Within r²SCAN, HgMgSi2P4 (I-4) (temperature: 900, carriers: holes, doping: 19) is found to have a ratio of the best axis's peak power factor with holes at 900 K by AMSET to the worst axis's at that doping of 1.2, a peak figure of merit with holes at 900 K for an assumed lattice of 1.53, a holes' deformation potential of 1.4 eV, an electronic permittivity, as AMSET was given it of 9.7, a static permittivity, as AMSET was given it of 12.7 and a polar phonon's effective energy of 34 meV.